| Compound | Space group | Method | Result |
|---|---|---|---|
| PrNdSb | I4/mmm, no. 139 | rev-vdW-DF2 | unit cell volume 368.3 Å³; number of formula units Z 4 |
| BaSrMnSnO6 | P3m1, no. 156 | SevenNet-l3i5 (machine-learned potential) | conventional cell volume 154.5 Å³; number of atoms in the cell 10; volume per atom 15.45 Å³ |